Computed values

- RaAgF<sub>6</sub> (R-3m, #166): r²SCAN formation energy relative to the convex hull 0.0 meV/atom, cohesive energy 3.42 eV atom⁻¹, electronic DOS g(E<sub>F</sub>) 0.54 per eV per atom, unrenormalized Sommerfeld coefficient γ<sub>0</sub> 10.24 mJ/(mol K²), density 5.95 g/cc, spin-orbit-corrected formation energy per atom -2.222 eV atom⁻¹
- Mg2Ni5P3 (Cmc21): r²SCAN formation energy relative to the convex hull 74 meV/atom, cohesive energy 4.21 eV atom⁻¹, electronic DOS g(E<sub>F</sub>) 0.51 per eV per atom, unrenormalized Sommerfeld coefficient γ<sub>0</sub> 12.0 mJ/(mol K²), density 5.77 g/cc
- Ca<sub>5</sub>LaPt<sub>6</sub> (Cmmm, #65): r²SCAN formation energy relative to the convex hull 35 meV/atom, cohesive energy 5.03 eV atom⁻¹, electronic DOS g(E<sub>F</sub>) 0.21 per eV per atom, unrenormalized Sommerfeld coefficient γ<sub>0</sub> 5.9 mJ/(mol K²), density 9.72 g/cc, spin-orbit-corrected formation energy per atom -0.931 eV atom⁻¹
- Ca2MnGa3 (P63/mmc): r²SCAN formation energy relative to the convex hull 18 meV/atom, cohesive energy 3.12 eV atom⁻¹, electronic DOS g(E<sub>F</sub>) 0.31 per eV per atom, unrenormalized Sommerfeld coefficient γ<sub>0</sub> 4.32 mJ/(mol K²), density 4.73 g/cc
- Pd<sub>2</sub>AuBi (P4/mmm, #123): r²SCAN formation energy relative to the convex hull 55 meV/atom, cohesive energy 3.64 eV atom⁻¹, electronic DOS g(E<sub>F</sub>) 0.32 per eV per atom, unrenormalized Sommerfeld coefficient γ<sub>0</sub> 3.04 mJ/(mol K²), density 13.95 g/cc, spin-orbit-corrected formation energy per atom -0.105 eV atom⁻¹
- GdNi2Si2 (I4/mmm): r²SCAN formation energy relative to the convex hull 0.0 meV/atom, cohesive energy 5.37 eV atom⁻¹, electronic DOS g(E<sub>F</sub>) 0.64 per eV per atom, unrenormalized Sommerfeld coefficient γ<sub>0</sub> 7.60 mJ/(mol K²), density 7.32 g/cc
- Ni<sub>14</sub>RhCu (Amm2, #38): r²SCAN formation energy relative to the convex hull 35 meV/atom, cohesive energy 4.62 eV atom⁻¹, electronic DOS g(E<sub>F</sub>) 1.20 per eV per atom, unrenormalized Sommerfeld coefficient γ<sub>0</sub> 45.1 mJ/(mol K²), density 9.44 g/cc
- Nb4VW5 (P4/mmm): r²SCAN formation energy relative to the convex hull 48 meV/atom, cohesive energy 7.04 eV atom⁻¹, electronic DOS g(E<sub>F</sub>) 0.66 per eV per atom, unrenormalized Sommerfeld coefficient γ<sub>0</sub> 15.5 mJ/(mol K²), density 13.63 g/cc, spin-orbit-corrected formation energy per atom -0.009 eV atom⁻¹
- La<sub>3</sub>ScMg<sub>2</sub> (Cmmm, #65): r²SCAN formation energy relative to the convex hull 49 meV/atom, cohesive energy 3.25 eV atom⁻¹, electronic DOS g(E<sub>F</sub>) 1.24 per eV per atom, unrenormalized Sommerfeld coefficient γ<sub>0</sub> 17.46 mJ/(mol K²), density 4.47 g/cc
- rhombohedral CsZn2MnI8 (No. 148): r²SCAN+U+rVV10 formation energy relative to the convex hull 72 meV/atom, electronic DOS g(E<sub>F</sub>) 0.82 per eV per atom, unrenormalized Sommerfeld coefficient γ<sub>0</sub> 23.0 mJ/(mol K²), density 4.96 g/cc, spin-orbit-corrected formation energy per atom -0.792 eV atom⁻¹
- NpSbTe (P4/nmm): r²SCAN+rVV10 formation energy relative to the convex hull 0.0 meV/atom, cohesive energy 4.52 eV atom⁻¹, electronic DOS g(E<sub>F</sub>) 0.15 per eV per atom, unrenormalized Sommerfeld coefficient γ<sub>0</sub> 1.05 mJ/(mol K²), density 9.28 g/cc, spin-orbit-corrected formation energy per atom -1.053 eV atom⁻¹
- IrPd2Al3 (P4/mmm): r²SCAN formation energy relative to the convex hull 29 meV/atom, cohesive energy 5.28 eV atom⁻¹, electronic DOS g(E<sub>F</sub>) 0.24 per eV per atom, unrenormalized Sommerfeld coefficient γ<sub>0</sub> 3.42 mJ/(mol K²), density 9.65 g/cc, spin-orbit-corrected formation energy per atom -0.921 eV atom⁻¹